1. LaVF6 in Fm-3m: r²SCAN+U density 3.23 g/cm³
2. VSi₂ deposited on O-terminated diamond(110): r²SCAN with HSE06 band edges (remark: this method failed its lab check) electron barrier 2.90 eV, hole barrier 2.40 eV
3. Au₁₄AgMg in P4/mmm: r2SCAN meta-GGA states at the Fermi level 0.27 per eV per atom
4. Ti3B2 in P4/mbm: r2SCAN meta-GGA nearest neighbours (B–B) 1.76 Å, nearest neighbours (Ti–B) 2.40 Å